Computed values

Mg2Cu on 6H-SiC(000-1) was studied in DFT (r2SCAN), where its interfacial energy equals 1.28 J/m^2.
Within DFT (r2SCAN), the YGa$_{2}$/ZnTe(001) contact is found to have an interfacial energy of 0.02 J/m^2.